Calculated properties

Task: estimate the LDA result for D0a Cu3Ti (uniaxially strained by -0.5% along [100]).
Answer: theoretical electronic band gap 0.0 eV